Computed values

## Ca6Se5S(10-1) surface (C2/m, #12), Ca6Se5S termination above Ca6Se5S
r2SCAN+rVV10 results
surface energy σ: 0.57 J/m²

## intermetallic Pd4Pb(20-25) surface (R-3m, #166)
DFT (r2SCAN) results
surface energy σ: 1.13 J/m²

## lithium thorium phosphide Li2ThP2 (P-3m1, #164), (0001) face
r2SCAN+rVV10 results
surface energy σ: 0.49 J/m²

## intermetallic PrAuCd(0001) surface (P-62m, #189)
DFT (r2SCAN) results
surface energy σ: 1.05 J/m²

## Ca10Pb3Bi3 (P-62m), (0001) surface
r2SCAN+rVV10 results
surface energy σ: 0.64 J/m²

## zirconium cobalt silicide ZrCo2Si2 (P4/nmm, #129), (112) face, spin-paired calculation
DFT (r2SCAN) results
surface energy σ: 2.06 J/m²

## yttrium germanide YGe3 (Cmcm, #63), (111) face
DFT (LDA) results
surface energy σ: 1.18 J/m²

## Hg6Cd11SnSe6S12(-121) surface (P1, #1)
r2SCAN+rVV10 results
surface energy σ: 0.39 J/m²